formula; space group; method; result
Ta2B; I4/mcm; r²SCAN; "rms electron velocity at the Fermi level 5.01 10⁵ m/s; a-axis plasma energy ħω_p 3.68 eV; plasma frequency ωp along b 3.68 eV; intraband plasma frequency for c-axis polarisation 6.03 eV"
cubic tungsten monocarbide; -; r²SCAN; "rms electron velocity at the Fermi level 8.76 10⁵ m/s; a-axis plasma energy ħω_p 9.63 eV; plasma frequency ωp along b 9.63 eV; intraband plasma frequency for c-axis polarisation 9.63 eV"
tetragonal Nb5Se2; I4/mmm, #139; r²SCAN; "rms electron velocity at the Fermi level 4.56 10⁵ m/s; a-axis plasma energy ħω_p 4.72 eV; plasma frequency ωp along b 4.72 eV; intraband plasma frequency for c-axis polarisation 2.17 eV; average in-plane plasma frequency (r2SCAN) 4.72 eV"
orthorhombic BiYCs2; Cmcm, #63; r²SCAN; "rms electron velocity at the Fermi level 3.64 10⁵ m/s; a-axis plasma energy ħω_p 2.60 eV; plasma frequency ωp along b 0.70 eV; intraband plasma frequency for c-axis polarisation 2.81 eV"
monoclinic Ta3CsTe3; P2_1/m, #11; r²SCAN; "rms electron velocity at the Fermi level 3.03 10⁵ m/s; a-axis plasma energy ħω_p 0.75 eV; plasma frequency ωp along b 3.31 eV; intraband plasma frequency for c-axis polarisation 0.78 eV; r2SCAN plasma frequency anisotropy ωp,max/ωp,mid 4.1"
orthorhombic Sc3Sb2Se; Immm, #71; r²SCAN; "rms electron velocity at the Fermi level 5.82 10⁵ m/s; a-axis plasma energy ħω_p 3.56 eV; plasma frequency ωp along b 3.81 eV; intraband plasma frequency for c-axis polarisation 3.53 eV"